DFT results

- beta-PbO (Pbcm), +1% biaxial strain in the (100) plane, other dimensions held: LDA energy relative to the unstrained cell 1.332 meV/atom, mean in-plane stress, positive in tension 1.139 GPa
- cesium permanganate (Pnma), hole-type charge carriers: HSE06 + spin-orbit coupling (remark: The holes are so heavy that they may hop rather than move in bands, which the calculation assumes) Seebeck coefficient at 300 K (doping 1e+18 per cm³) 811 μV/K, Seebeck coefficient at 300 K (doping 1e+19 per cm³) 613 μV/K, Seebeck coefficient at 300 K (doping 1e+20 per cm³) 415 μV/K, Seebeck coefficient at 300 K (doping 1e+21 per cm³) 221 μV/K
- Ta3SiC (Cmcm): r²SCAN volume 14.2 Å³/atom
- Ca2IrGa (R3m): r2SCAN+rVV10 colour CIELAB (L*) 74, colour CIELAB (a*) -2, colour CIELAB (b*) -7, colour CIELAB (C*) 7
- lithium indium sulfide (P-4m2): HSE06 energy of formation -1.06 eV/atom
- NiAuSb (F-43m): r²SCAN energy of formation -0.07 eV/atom
- rhombohedral TlSbTe2(01-12) on tetragonal CdAs2(100): r2SCAN+rVV10 with HSE06 band edges valence offset (film less substrate) 0.636 eV, conduction offset (film less substrate) -0.163 eV
- In2AgSn2 (P3m1): r²SCAN density of states within about 0.2 eV of the Fermi level 0.463 states/eV per atom, Drude plasma energy (mean over directions) 7.421 eV, Drude plasma energy (in the basal plane) 7.021 eV, Drude plasma energy (along c) 8.165 eV, resistivity times mean free path, ρλ (mean over directions) 10.33 10⁻¹⁶ Ω m², resistivity times mean free path, ρλ (in the basal plane) 11.47 10⁻¹⁶ Ω m²
- Y2AgSe (Cmcm): r²SCAN bulk modulus 76 GPa
- K2MgSnS4 (I-4): r2SCAN+rVV10 energy of formation -1.24 eV/atom
- TbHI2 (R3m): PBEsol, with HSE06's band energies acoustic phonons' share of the electrons' resistance, to the nearest 5% 20 %, momentum relaxation time of electrons 7 fs, electron mobility from full matrix elements, along the best axis 26 cm²/(V s), size of the Seebeck coefficient with 10¹⁸ electrons per cm³, by that model 610 μV/K, electrons' density-of-states mass on HSE06's bands 4.14 mₑ, electron mobility in the basal plane, where the crystal is tetragonal, trigonal or hexagonal 11 cm²/(V s)
- η-Nb3Fe3N, neutral N vacancy, N-rich chemical potentials: r²SCAN unrelaxed formation energy 3.67 eV, change of net moment -0.7 μB
- HgI2 on In2Se3-tet: r2SCAN+rVV10 with HSE06 band edges electron barrier from the lower sheet into the upper 0.104 eV
- HgB2C8As8 (P-3m1): rev-vdW-DF2 lowest optical phonon at the zone centre (negative if imaginary) -36.77 cm⁻¹
- Al2Ti4O11 (P-1): HSE06+D3(BJ) (remark: without LO-TO splitting) top optical phonon 1001 cm-1
- silver aluminium selenide (P-4m2), hole-type charge carriers: HSE06 + spin-orbit coupling highest power factor over relaxation time (300 K) 26 ×10¹⁰ W/(m K² s), highest power factor over relaxation time (600 K) 57 ×10¹⁰ W/(m K² s), highest power factor over relaxation time (900 K) 77 ×10¹⁰ W/(m K² s)
- ordered Hg0.4Cd0.4Zn0.2Se (I-4m2): r2SCAN + spin-orbit coupling (remark: The undoped crystal's own electrons and holes change the coefficient by 10 μV/K or more up to 10¹⁹ per cm³ at 600 K and up to 10²⁰ at 900 K, and the second set's often at heavier doping and lower temperature too. Those values, of which some even have their sign reversed, hang on the gap, and on giving electrons and holes the same relaxation time. r2SCAN usually makes a gap too narrow. HSE06 gives these bands a gap of 0.68 eV) undoped conductivity over relaxation time (300 K) 0.010 ×10¹⁸ per Ω m s, undoped conductivity over relaxation time (600 K) 0.28 ×10¹⁸ per Ω m s, undoped conductivity over relaxation time (900 K) 0.98 ×10¹⁸ per Ω m s
- LaMgAu4Al2 (R-3m): r²SCAN unscreened plasma energy of free electrons 5.50 eV, least unscreened plasma energy over polarisations 4.12 eV, lowest plasmon 12.55 eV, plasmonic quality −ε1/ε2 at 633 nm 0.65, sunlight absorbed by an opaque piece 30 %, daylight through a 10 nm film 28 %
- RbCeCu2F8 (I422): r2SCAN+U nearest neighbours (Cu–F) 1.90 Å, nearest neighbours (Ce–F) 2.38 Å, nearest neighbours (Rb–F) 2.78 Å
- Zn2MnWO6 (R3): r2SCAN+U energy above hull 68 meV/atom, density 6.98 g/cm³
- Na3Dy2HoS6 (C2/m): r²SCAN distance to the next valence band 0.00 eV
- tetragonal CHN, under 2 GPa pressure: HSE06+D3 calculated band gap 8.02 eV
- BaPdSnSb (Cmcm): r2SCAN+rVV10 electrons per atom (filled shells, Sn 5p) 2.9, band centre from the Fermi level (filled shells, Sn 5p) -2.62 eV, electrons per atom (filled shells, Sb 5s) 1.7, band centre from the Fermi level (filled shells, Sb 5s) -9.43 eV, electrons per atom (filled shells, Sb 5p) 3.9, band centre from the Fermi level (filled shells, Sb 5p) -2.79 eV
- SNF (P-42_1c), under 4 GPa pressure: r2SCAN+D3(BJ) lattice constant a 8.736 Å, lattice constant c 3.906 Å, density 2.899 g/cm³, mean distance to the nearest neighbour 1.574 Å, shortest distance from S to its first shell of neighbours 1.545 Å, longest distance from S to its first shell of neighbours 1.645 Å; vs measured: SNF (P-421c) at ambient pressure: a = 9.193, c = 4.299 Å (single crystal, X-ray diffraction); SNF (tetragonal, P-421c) at ambient pressure: density = 2.326 g/cm³ (293 K)